Calculated properties

r2SCAN+U gives Li4Ni3Sn3Sb2O16 in #8 a bulk modulus B_0 of 134 GPa. r²SCAN predicts that Rh7PdZn6Te in #99 has a bulk modulus B_0 of 178 GPa. r2SCAN+rVV10 predicts that Ba5Bi3 in #193 has a bulk modulus B_0 of 27 GPa. r²SCAN gives CaPdIn2 in Cmcm a bulk modulus B_0 of 67 GPa. GGA-PBEsol gives Mn2InCr3Se8 in R-3m a bulk modulus B_0 of 69 GPa. r²SCAN predicts that Y3BO6 in #36 has a bulk modulus B_0 of 148 GPa. PET-OMAD-S (machine-learned potential) predicts that Ag2O3 in #43 has a bulk modulus B_0 of 88 GPa. r2SCAN+rVV10 gives Cs2S2O5 in #11 a bulk modulus B_0 of 23 GPa. r2SCAN+rVV10 gives La6P3OS2 in #12 a bulk modulus B_0 of 85 GPa. r²SCAN gives AgSbF6 in #225 a bulk modulus B_0 of 31 GPa. r2SCAN+rVV10 gives Tb6RhBr10 in #2 a bulk modulus B_0 of 22 GPa. HSE gives HfRuIn5 in P4/mmm a bulk modulus B_0 of 97 GPa.